r2SCAN meta-GGA gives Pd5Sn2 (space group Cccm) a plasma frequency ω$_{p}$ of 3.84 eV, a r.m.s. Fermi speed of 5.03 ×10⁵ m/s, a product of resistivity and mean free path of 17.9 ×10⁻¹⁶ Ω m², a lowest Drude plasma frequency of 3.42 eV, a maximum plasma energy ħω_p of 4.40 eV and a ρλ product along the best axis of 14.2 ×10⁻¹⁶ Ω m². r2SCAN+rVV10 gives C$_{6}$HCl$_{6}$N (space group No. 57) an electric field gradient V$_{zz}$ at H of 2.81 ×10²¹ V/m², an EFG asymmetry parameter η at the H site of 0.07, a size of the H NMR quadrupolar coupling C$_{Q}$ of 0.194 MHz, a highest NQR transition frequency for H of 0.149 MHz, an electric field gradient V$_{zz}$ at N of -9.39 ×10²¹ V/m² and an EFG asymmetry parameter η at the N site of 0.02. GGA-PBEsol predicts that ZrNbC$_{2}$ (space group No. 160) has a density of states N(E) averaged over approximately E$_{F}$ ± 0.2 eV of 0.520 states/eV per atom, a Fermi-surface average of v$_{F}$ of 2.918 10⁵ m/s, a modulus of rigidity (Hill average) of 108.3 GPa, a Young's modulus E in the Hill approximation of 285.1 GPa, an elastic tensor component C$_{11}$ of 448.5 GPa and an elastic tensor component C$_{12}$ of 147.4 GPa. Experimentally, Zr0.5Nb0.5C (alloy, Fm-3m) has a Young's modulus of 451 GPa (before irradiation). r2SCAN meta-GGA predicts that Pb$_{2}$GdSbO$_{6}$ (space group No. 12) has a heat of formation of -2.02 eV/atom. r2SCAN meta-GGA gives Ba$_{3}$InGa$_{2}$O$_{8}$ (space group No. 12) a heat of formation of -2.35 eV/atom. r2SCAN meta-GGA predicts that cubic Hf3N4 (space group I-43d) (remark: signs depend on the cell's orientation) has a r41 (electronic contribution) of -0.22 pm/V. r2SCAN meta-GGA gives YZrP$_{2}$ (space group No. 123) an electric field gradient V$_{zz}$ at Y of 0.45 ×10²¹ V/m², an EFG asymmetry parameter η at the Y site of 0.00, an electric field gradient V$_{zz}$ at Zr of -1.64 ×10²¹ V/m², an EFG asymmetry parameter η at the Zr site of 0.00, a size of the Zr NMR quadrupolar coupling C$_{Q}$ of 6.97 MHz and a highest NQR transition frequency for Zr of 2.09 MHz. r2SCAN meta-GGA predicts that W2Si (space group Fddd) has a heat of formation of -0.16 eV/atom. r2SCAN+U+rVV10 predicts that VMoO5 (space group P4/n) (at 300 K) has an a-axis lattice thermal conductivity of 7.1 W/m-K, a lattice thermal conductivity along the b axis of 7.1 W/m-K and a lattice part of the thermal conductivity along c of 2.9 W/m-K. r2SCAN meta-GGA gives Sr$_{2}$Cu (space group No. 140) an out-of-plane (c-axis) ρλ product of 18.20 10⁻¹⁶ Ω m². r2SCAN+rVV10 predicts that Y$_{6}$MoSb$_{2}$ (space group No. 189) has a B$_{0}$ of 62 GPa. r2SCAN+rVV10 gives C$_{16}$H$_{18}$Cl$_{2}$N$_{2}$O$_{10}$Pd (space group No. 2) a size of the Cl NMR quadrupolar coupling C$_{Q}$ of 33.4 MHz and a highest NQR transition frequency for Cl of 17.1 MHz. HSE06 hybrid DFT predicts that BNbO$_{4}$ (space group No. 216) (+2% biaxial strain in the (001) plane, other dimensions held) has a computed minimum direct band gap of 6.049 eV. r2SCAN+rVV10 predicts that Sr$_{4}$Bi$_{6}$Se$_{13}$ (space group No. 11) has an electron effective mass along [010] of 0.10 m0, an electron effective mass m$_{e}$* along the a direction of 0.18 m0 and an effective electron mass in the c direction of 46 m0. r2SCAN+rVV10 gives C$_{2}$N$_{3}$S$_{3}$ (space group No. 14) an elastic stiffness C46 of 0.1 GPa. SevenNet-0 (machine-learned potential) predicts that HfZrCdC (space group Amm2) (+2.25% shear strain between [100] and [010]) has an energy relative to the unstrained structure of 1.145 meV atom⁻¹ and a tangential stress of 0.921 GPa. r2SCAN meta-GGA predicts that NbRhGe (space group No. 62) has a density of 9.66 g cm⁻³, a decomposition energy ΔE$_{d}$ (compound minus competing phases) of -109 meV atom⁻¹, an atomisation energy per atom of 5.92 eV/atom and a DOS at the Fermi level of 0.20 per eV per atom. r2SCAN with HSE06 band edges gives S$_{\mathrm{O}}$ in Sc$_{2}$O$_{2}$S (space group No. 194) (in the growth that favours it most) a formation energy at the VBM for charge state +2 of 2.59 eV, a formation energy at the VBM for charge state +1 of 2.20 eV and a formation energy at the VBM for charge state 0 of 2.31 eV. r2SCAN meta-GGA predicts that crystalline Nb/a-Al$_{2}$O$_{3}$, with 2 O/nm² at the interface (remark: a learned potential made the glass) has a work function Φ of the detached electrode of 4.538 eV and an ideal work of separation with unrelaxed surfaces of 2.394 J/m^2. r2SCAN meta-GGA predicts that osmium-189 Mössbauer spectra of FeOsTe$_{4}$ (space group No. 10) has an Os isomer shift relative to a ¹⁸⁹Ir source of 0.89 mm/s. r2SCAN meta-GGA predicts that TiVSi2As2 (space group P4mm) has a mean Bader basin volume V$_{Bader}$ of Ti of 9.7 Å³, a mean Bader basin volume V$_{Bader}$ of V of 10.0 Å³, a mean Bader basin volume V$_{Bader}$ of Si of 15.4 Å³ and a mean Bader basin volume V$_{Bader}$ of As of 19.6 Å³. r2SCAN+rVV10 predicts that C$_{12}$H$_{12}$AgK$_{5}$N$_{2}$O$_{22}$S$_{4}$ (space group No. 2) has a closest O–H contact distance of 0.97 Å, a closest C–H contact distance of 1.08 Å, a closest O–N contact distance of 1.24 Å, a closest C–O contact distance of 1.26 Å, a smallest carbon–carbon separation d$_{min}$ of 1.37 Å and a closest O–S contact distance of 1.46 Å. HSE06 hybrid DFT predicts that BaSrZnSe$_{3}$ (space group No. 62) has a computed band gap of 2.71 eV. r2SCAN meta-GGA gives A15 Nb$_{3}$Pt an electron-phonon coupling strength of 2.38, a share of the total EPC constant due to the three lowest-frequency phonon branches of 38 %, a critical temperature for superconductivity of 27 K, an anisotropic superconducting transition temperature of 25 K, a superconducting transition temperature from the McMillan formula of 22 K and a T$_{c}$^AD of 27 K. Measurements on it find a superconducting temperature of 10.9 K (A15).